Si4 Ta1 V1 in C2/m, monoclinic / PBEsol / unit cell volume: 162.2 Å³ / number of atoms in the cell: 12 / volume per atom: 13.52 Å³
C2 Ga2 N4 O1 in P-3, trigonal / r2SCAN+rVV10 / unit cell volume: 610.2 Å³ / number of atoms in the cell: 54
C4H10N4O6 in P21/c / r2SCAN+rVV10 / volume of the conventional unit cell (Z = 2): 401.8 Å³
Si4 Sr1 Y3 in Cm, monoclinic / PBEsol / unit cell volume: 355.7 Å³ / number of formula units Z: 2
tellurium trioxide (TeO<sub>3</sub>) in C2, monoclinic / r2SCAN / cell volume (Z = 4): 206.1 Å³
Nb1 Pd2 Zn3 in P4mm, tetragonal / HSE06 / cell volume V (Z = 1): 89.89 Å³ / volume per atom: 14.98 Å³
Ag4 Au3 In3 Ni2 in P3m1, trigonal / r2SCAN / cell volume V: 211.3 Å³ / number of atoms in the cell: 12
Ge5 N8 Sn1 in R-3m, rhombohedral / PET-OMat-S (machine-learned potential) / conventional cell volume (hexagonal axes): 454.2 Å³ / number of formula units Z: 3
Ni9 Pt1 in P4/mmm, tetragonal / r2SCAN / unit cell volume: 111.3 Å³ / number of formula units Z: 1 / volume per atom: 11.13 Å³
Mo2 O5 Tl1 in C2/m, monoclinic / r2SCAN / unit cell volume (32 atoms): 429.4 Å³
ZnSnTe2 in R-3m / r2SCAN+rVV10 / unit-cell volume (hexagonal axes, Z = 6): 650.0 Å³
In2 Ni1 Rh1 in P4/mmm, tetragonal / r2SCAN / cell volume V: 63.28 Å³ / number of atoms in the cell: 4
Ga1 Ir1 Li2 in F-43m, cubic / r2SCAN / unit-cell volume (16 atoms): 209.4 Å³
C<sub>11</sub>H<sub>17</sub>NS<sub>3</sub> in P1, triclinic / HSE06+D3 / unit cell volume (32 atoms): 316.8 Å³
CrCo5 in Amm2 / PBEsol (remark: doubtful) / unit cell volume: 122.9 Å³ / number of atoms in the cell: 12 / volume per atom: 10.24 Å³
Mg1 Te2 Zn1 in P-4m2, tetragonal / PBEsol / volume of the conventional unit cell: 122.0 Å³ / number of formula units Z: 1